1. I1 Li1 in Fm-3m, cubic: DFT-PBEsol calculated minimum vertical band gap 4.346 eV [experimental value: band gap = 5.9 eV]